Simulation summary

BiIn3S4 (space group Cc), interstitial Bi; r2SCAN+rVV10 with HSE06 band edges (remark: further charges may be stable); E_ZPL (electron capture, initial charge +2) 0.68 eV; structural relaxation energy after a defect of charge +2 captures an electron 0.21 eV; ⟨ħω⟩ (e⁻ capture, initial q = +2) 16 meV; S (Huang–Rhys, lower bound) for e⁻ capture at q = +2 12.9; classical nonradiative multiphonon (NMP) barrier for electron capture in charge state +2 0.27 eV; free-to-bound emission peak (radiative electron capture, initial q = +2) 0.47 eV
4H-SiC, ruthenium substitutional on carbon (Ru_{C}), position 2a, x/a = 0, y/b = 0, z/c = 0.19; r2SCAN with HSE06 band edges; E_ZPL (electron capture, initial charge +1) 2.30 eV; PL FWHM (300 K, electron capture, initial charge +1) 0.58 eV
tetragonal Li4UO5 (space group I4/m), cerium substitutional on lithium (Ce_{Li}); r2SCAN with HSE06 band edges (remark: further charges may be stable); E_ZPL (electron capture, initial charge +3) 2.04 eV; structural relaxation energy after a defect of charge +3 captures an electron 0.56 eV; ⟨ħω⟩ (e⁻ capture, initial q = +3) 61 meV; S (Huang–Rhys, lower bound) for e⁻ capture at q = +3 9.1; classical nonradiative multiphonon (NMP) barrier for electron capture in charge state +3 0.99 eV; free-to-bound emission peak (radiative electron capture, initial q = +3) 1.48 eV
tetragonal TbBi2O4Br (space group P4/mmm), vacancy on the bismuth sublattice (V_{Bi}); r2SCAN with HSE06 band edges (remark: further charges may be stable); E_ZPL (electron capture, initial charge +1) 1.35 eV; structural relaxation energy after a defect of charge +1 captures an electron 1.46 eV; ⟨ħω⟩ (e⁻ capture, initial q = +1) 88 meV; classical nonradiative multiphonon (NMP) barrier for electron capture in charge state +1 0.00 eV
tetragonal GeSiS4 (space group I-4), manganese substitutional on germanium (Mn_{Ge}); r2SCAN with HSE06 band edges; E_ZPL (electron capture, initial charge 0) 2.11 eV
2H-AlN, native aluminum interstitial (Al_{i}); r2SCAN with HSE06 band edges; ZPL (h⁺ capture at q = +2) 3.74 eV; Franck–Condon shift for hole capture at charge +2 1.80 eV; mean phonon energy ħω for hole capture at q = +2 64 meV; Huang–Rhys factor (lower bound) for hole capture in the +2 charge state 28.2; classical barrier for nonradiative hole capture in charge state +2 0.52 eV; luminescence band maximum for radiative capture of a hole by the defect with charge +2 1.93 eV
monoclinic V2Te2O9 (space group P21/c), vacancy on the oxygen sublattice (v_{O}), site multiplicity 4, Wyckoff letter e, coordinates 0.19 0.64 0.95; r2SCAN with HSE06 band edges (remark: further charges may be stable); ZPL (h⁺ capture at q = +1) 2.10 eV; Franck–Condon shift for hole capture at charge +1 0.86 eV; mean phonon energy ħω for hole capture at q = +1 74 meV; Huang–Rhys factor (lower bound) for hole capture in the +1 charge state 11.7; classical barrier for nonradiative hole capture in charge state +1 0.44 eV; luminescence band maximum for radiative capture of a hole by the defect with charge +1 1.24 eV
beta-Cs2I4O11, calcium substitutional on cesium (Ca_{Cs}), site multiplicity 4, Wyckoff letter e, coordinates 0.12 0.25 0.06; r2SCAN with HSE06 band edges; ZPL (h⁺ capture at q = -1) 2.27 eV; Franck–Condon shift for hole capture at charge -1 1.06 eV; mean phonon energy ħω for hole capture at q = -1 42 meV; classical barrier for nonradiative hole capture in charge state -1 0.35 eV; luminescence band maximum for radiative capture of a hole by the defect with charge -1 1.21 eV; FWHM at 300 K of the luminescence from hole capture by a centre of charge -1 0.60 eV
monoclinic Ag2Zn3F8 (space group C2/m), sulfur substitutional on fluorine (S_{F}), atomic position 4i: 0.1, 0, 0.67; r2SCAN with HSE06 band edges (remark: further charges may be stable); E_ZPL (electron capture, initial charge 0) 1.55 eV; structural relaxation energy after a defect of charge 0 captures an electron 1.37 eV; ⟨ħω⟩ (e⁻ capture, initial q = 0) 43 meV; S (Huang–Rhys, lower bound) for e⁻ capture at q = 0 31.8; classical nonradiative multiphonon (NMP) barrier for electron capture in charge state 0 0.01 eV
β-V2O5 (space group P21/m), interstitial V; r2SCAN+rVV10 with HSE06 band edges; ZPL (h⁺ capture at q = +4) 2.02 eV; Franck–Condon shift for hole capture at charge +4 0.69 eV; mean phonon energy ħω for hole capture at q = +4 90 meV; Huang–Rhys factor (lower bound) for hole capture in the +4 charge state 7.6; classical barrier for nonradiative hole capture in charge state +4 0.65 eV; luminescence band maximum for radiative capture of a hole by the defect with charge +4 1.34 eV
zinc blende GaAs, phosphorus substitutional on gallium (P_{Ga}); DD-RSH-CAM; E_ZPL (electron capture, initial charge +2) 0.83 eV; structural relaxation energy after a defect of charge +2 captures an electron 0.23 eV; ⟨ħω⟩ (e⁻ capture, initial q = +2) 24 meV; S (Huang–Rhys, lower bound) for e⁻ capture at q = +2 9.9; classical nonradiative multiphonon (NMP) barrier for electron capture in charge state +2 0.38 eV; free-to-bound emission peak (radiative electron capture, initial q = +2) 0.60 eV
Rb3Pr3P4S16 (space group P-1), Mg on Pr's site, site 2i at 0.25 0.47 1.0; r2SCAN+rVV10 with HSE06 band edges (remark: further charges may be stable); E_ZPL (electron capture, initial charge 0) 2.52 eV; structural relaxation energy after a defect of charge 0 captures an electron 0.72 eV; ⟨ħω⟩ (e⁻ capture, initial q = 0) 37 meV; S (Huang–Rhys, lower bound) for e⁻ capture at q = 0 19.5; classical nonradiative multiphonon (NMP) barrier for electron capture in charge state 0 1.13 eV; free-to-bound emission peak (radiative electron capture, initial q = 0) 1.80 eV
orthorhombic Ti3O3N2 (space group Cmcm), vacancy on the nitrogen sublattice (V_{N}); r2SCAN with HSE06 band edges (remark: further charges may be stable); ZPL (h⁺ capture at q = +1) 1.92 eV; Franck–Condon shift for hole capture at charge +1 0.62 eV; mean phonon energy ħω for hole capture at q = +1 65 meV; Huang–Rhys factor (lower bound) for hole capture in the +1 charge state 9.5; classical barrier for nonradiative hole capture in charge state +1 0.68 eV; luminescence band maximum for radiative capture of a hole by the defect with charge +1 1.30 eV
rhombohedral CaY2ZrO6 (space group R3), fluorine substitutional on oxygen (F_{O}), crystallographic site 9b, atomic coordinates (0.06, 0.67, 0.27); r2SCAN with HSE06 band edges (remark: further charges may be stable); ZPL (h⁺ capture at q = 0) 5.22 eV; Franck–Condon shift for hole capture at charge 0 1.07 eV; mean phonon energy ħω for hole capture at q = 0 67 meV; Huang–Rhys factor (lower bound) for hole capture in the 0 charge state 16.1; classical barrier for nonradiative hole capture in charge state 0 4.00 eV; luminescence band maximum for radiative capture of a hole by the defect with charge 0 4.14 eV
orthorhombic ZnSiAsP (space group I212121), silicon on the zinc site (Si_{Zn}); r2SCAN with HSE06 band edges; ZPL (h⁺ capture at q = +1) 1.16 eV; Franck–Condon shift for hole capture at charge +1 0.30 eV; mean phonon energy ħω for hole capture at q = +1 35 meV; Huang–Rhys factor (lower bound) for hole capture in the +1 charge state 8.4; classical barrier for nonradiative hole capture in charge state +1 0.62 eV; luminescence band maximum for radiative capture of a hole by the defect with charge +1 0.86 eV
triclinic KLi4NbO5 (space group P-1), vacancy on the oxygen sublattice (V_{O}), atomic position 2i: 0.42, 0.71, 0.87; r2SCAN with HSE06 band edges; ZPL (h⁺ capture at q = +1) 3.19 eV; Franck–Condon shift for hole capture at charge +1 1.31 eV; mean phonon energy ħω for hole capture at q = +1 56 meV; Huang–Rhys factor (lower bound) for hole capture in the +1 charge state 23.3; luminescence band maximum for radiative capture of a hole by the defect with charge +1 1.88 eV
polar orthorhombic ZrO2, nitrogen substitutional on oxygen (N_{O}), position 4a, x/a = 0.13, y/b = 0.43, z/c = 0.36; HSE (remark: further charges may be stable); E_ZPL (electron capture, initial charge 0) 3.32 eV; structural relaxation energy after a defect of charge 0 captures an electron 1.20 eV; ⟨ħω⟩ (e⁻ capture, initial q = 0) 55 meV; S (Huang–Rhys, lower bound) for e⁻ capture at q = 0 21.8; classical nonradiative multiphonon (NMP) barrier for electron capture in charge state 0 0.94 eV; free-to-bound emission peak (radiative electron capture, initial q = 0) 2.12 eV
rhombohedral DyOF (space group R-3m), oxygen on the fluorine site (O_{F}); r2SCAN with HSE06 band edges; E_ZPL (electron capture, initial charge 0) 5.43 eV; structural relaxation energy after a defect of charge 0 captures an electron 1.37 eV; ⟨ħω⟩ (e⁻ capture, initial q = 0) 44 meV; S (Huang–Rhys, lower bound) for e⁻ capture at q = 0 31.4; classical nonradiative multiphonon (NMP) barrier for electron capture in charge state 0 3.00 eV; free-to-bound emission peak (radiative electron capture, initial q = 0) 4.06 eV
cubic SiN2 (space group Pa-3), oxygen substitutional on nitrogen (O_{N}); r2SCAN with HSE06 band edges; E_ZPL (electron capture, initial charge 0) 4.15 eV; structural relaxation energy after a defect of charge 0 captures an electron 1.18 eV; ⟨ħω⟩ (e⁻ capture, initial q = 0) 95 meV; S (Huang–Rhys, lower bound) for e⁻ capture at q = 0 12.3; classical nonradiative multiphonon (NMP) barrier for electron capture in charge state 0 1.87 eV; free-to-bound emission peak (radiative electron capture, initial q = 0) 2.97 eV
monoclinic KZr(HPO4)(PO4) (space group P2/c), native potassium interstitial (K_{i}); r2SCAN with HSE06 band edges (remark: further charges may be stable); ZPL (h⁺ capture at q = 0) 4.80 eV; Franck–Condon shift for hole capture at charge 0 1.32 eV; mean phonon energy ħω for hole capture at q = 0 100 meV; classical barrier for nonradiative hole capture in charge state 0 2.30 eV; luminescence band maximum for radiative capture of a hole by the defect with charge 0 3.48 eV; FWHM at 300 K of the luminescence from hole capture by a centre of charge 0 0.87 eV
tetragonal AgZnVO4 (space group I-4), silver on the zinc site (Ag_{Zn}); r2SCAN with HSE06 band edges (remark: further charges may be stable); E_ZPL (electron capture, initial charge 0) 2.22 eV; structural relaxation energy after a defect of charge 0 captures an electron 0.62 eV; ⟨ħω⟩ (e⁻ capture, initial q = 0) 68 meV; classical nonradiative multiphonon (NMP) barrier for electron capture in charge state 0 1.04 eV; free-to-bound emission peak (radiative electron capture, initial q = 0) 1.60 eV; PL FWHM (300 K, electron capture, initial charge 0) 0.52 eV
Sc11Nb3O24 (space group P1), Fe on Sc's site, site 1a at 0.53 0.28 0.18; r2SCAN with HSE06 band edges (remark: further charges may be stable); E_ZPL (electron capture, initial charge +1) 3.24 eV; structural relaxation energy after a defect of charge +1 captures an electron 1.27 eV; ⟨ħω⟩ (e⁻ capture, initial q = +1) 70 meV; S (Huang–Rhys, lower bound) for e⁻ capture at q = +1 18.0; classical nonradiative multiphonon (NMP) barrier for electron capture in charge state +1 0.77 eV; free-to-bound emission peak (radiative electron capture, initial q = +1) 1.98 eV
rhombohedral ZnInGaO4 (space group R3m), lithium substitutional on zinc (Li_{Zn}); r2SCAN with HSE06 band edges; E_ZPL (electron capture, initial charge 0) 2.20 eV; structural relaxation energy after a defect of charge 0 captures an electron 0.85 eV; ⟨ħω⟩ (e⁻ capture, initial q = 0) 50 meV; S (Huang–Rhys, lower bound) for e⁻ capture at q = 0 16.9; classical nonradiative multiphonon (NMP) barrier for electron capture in charge state 0 0.53 eV; free-to-bound emission peak (radiative electron capture, initial q = 0) 1.35 eV
monoclinic Ba5SnTe6 (space group C2/m), tellurium on the tin site (Te_{Sn}); r2SCAN+rVV10 with HSE06 band edges (remark: further charges may be stable); E_ZPL (electron capture, initial charge -1) 1.25 eV; structural relaxation energy after a defect of charge -1 captures an electron 0.58 eV; ⟨ħω⟩ (e⁻ capture, initial q = -1) 12 meV; S (Huang–Rhys, lower bound) for e⁻ capture at q = -1 48.2; classical nonradiative multiphonon (NMP) barrier for electron capture in charge state -1 0.19 eV; free-to-bound emission peak (radiative electron capture, initial q = -1) 0.67 eV
SrGeO3 (space group P-1), As on Ge's site, site 2i at 0.24 0.2 0.86; r2SCAN with HSE06 band edges; ZPL (h⁺ capture at q = -1) 3.24 eV; Franck–Condon shift for hole capture at charge -1 1.47 eV; mean phonon energy ħω for hole capture at q = -1 47 meV; Huang–Rhys factor (lower bound) for hole capture in the -1 charge state 31.6; classical barrier for nonradiative hole capture in charge state -1 0.54 eV; luminescence band maximum for radiative capture of a hole by the defect with charge -1 1.77 eV
monoclinic Ba2MgSi2O7, magnesium on the barium site (Mg_{Ba}); r2SCAN with HSE06 band edges; E_ZPL (electron capture, initial charge +1) 4.90 eV; structural relaxation energy after a defect of charge +1 captures an electron 1.28 eV; ⟨ħω⟩ (e⁻ capture, initial q = +1) 70 meV; S (Huang–Rhys, lower bound) for e⁻ capture at q = +1 18.5; classical nonradiative multiphonon (NMP) barrier for electron capture in charge state +1 2.55 eV; free-to-bound emission peak (radiative electron capture, initial q = +1) 3.62 eV
monoclinic BaSn2O3 (space group C2/c), fluorine substitutional on oxygen (F_{O}), site multiplicity 4, Wyckoff letter e, coordinates 0 0.63 0.25; r2SCAN with HSE06 band edges; ZPL (h⁺ capture at q = -1) 1.01 eV; Franck–Condon shift for hole capture at charge -1 0.76 eV
orthorhombic CdZn4Te4Se (space group Imm2), vacancy on the tellurium sublattice (V_{Te}), 4d site at (0, 0.1, 0.28); r2SCAN+rVV10 with HSE06 band edges; ZPL (h⁺ capture at q = +1) 1.10 eV; Franck–Condon shift for hole capture at charge +1 0.94 eV; mean phonon energy ħω for hole capture at q = +1 9 meV; Huang–Rhys factor (lower bound) for hole capture in the +1 charge state 101.7; classical barrier for nonradiative hole capture in charge state +1 0.01 eV
cubic ZnTe (space group F-43m), chromium substitutional on zinc (Cr_{Zn}); r2SCAN+rVV10 with HSE06 band edges (remark: further charges may be stable); ZPL (h⁺ capture at q = -1) 1.24 eV; Franck–Condon shift for hole capture at charge -1 0.12 eV; luminescence band maximum for radiative capture of a hole by the defect with charge -1 1.13 eV; FWHM at 300 K of the luminescence from hole capture by a centre of charge -1 0.18 eV
tetragonal Pb3SnTe4 (space group P4/mmm), vacancy on the tellurium sublattice (V_{Te}), 1d site at (0.5, 0.5, 0.5); r2SCAN+rVV10 with HSE06 band edges (remark: further charges may be stable); E_ZPL (electron capture, initial charge +2) 0.33 eV; structural relaxation energy after a defect of charge +2 captures an electron 0.23 eV; ⟨ħω⟩ (e⁻ capture, initial q = +2) 9 meV; S (Huang–Rhys, lower bound) for e⁻ capture at q = +2 25.9; classical nonradiative multiphonon (NMP) barrier for electron capture in charge state +2 0.01 eV
cubic Li2O (space group Fm-3m), native oxygen interstitial (O_{i}); r2SCAN with HSE06 band edges; ZPL (h⁺ capture at q = -1) 3.37 eV; Franck–Condon shift for hole capture at charge -1 2.52 eV
tetragonal MgCdGe2As4 (space group I-4), vacancy on the arsenic sublattice (V_{As}); r2SCAN+rVV10 with HSE06 band edges; E_ZPL (electron capture, initial charge 0) 0.72 eV; structural relaxation energy after a defect of charge 0 captures an electron 0.18 eV; ⟨ħω⟩ (e⁻ capture, initial q = 0) 21 meV; S (Huang–Rhys, lower bound) for e⁻ capture at q = 0 8.8; classical nonradiative multiphonon (NMP) barrier for electron capture in charge state 0 0.39 eV; free-to-bound emission peak (radiative electron capture, initial q = 0) 0.53 eV